Simulation summary

Task: estimate the r²SCAN+U result for tetragonal sodium radium uranium oxide Na2RaU2O7 (I4/mmm).
Answer: largest on-site spin moment (sphere-integrated) 0.87 μ_B

Task: estimate the r²SCAN result for monoclinic Mn-Cu-Au compound MnCu6Au2 (C2/m).
Answer: DOS(E_F) (with SOC) 0.33 per eV per atom

Task: estimate the r²SCAN with HSE06 band edges result for Yb3Si5 on InAs(001) (remark: this method failed a lab check: a barrier's change between two contacts on one III–V crystal; this method failed a lab check: a barrier's change between two nitrides or other such compounds on Si or Ge).
Answer: electron injection barrier -0.76 eV and hole injection barrier 1.01 eV

Q: What does r²SCAN + spin-orbit coupling give for cubic Ga8SbAs7 (F-43m) (remark: The undoped crystal's own electrons and holes change the coefficient by 10 μV/K or more up to 10¹⁸ per cm³ at 600 K and up to 10¹⁹ at 900 K, and the second set's often at heavier doping and lower temperature too. Those values, of which some even have their sign reversed, hang on the gap, and on giving electrons and holes the same relaxation time. r2SCAN usually makes a gap too narrow. HSE06 gives these bands a gap of 0.83 eV)?
A: The electrical conductivity per relaxation time σ/τ of the undoped material at 300 K is 0.00033 ×10¹⁸ per Ω m s, the electrical conductivity per relaxation time σ/τ of the undoped material at 600 K is 0.048 ×10¹⁸ per Ω m s and the electrical conductivity per relaxation time σ/τ of the undoped material at 900 K is 0.31 ×10¹⁸ per Ω m s.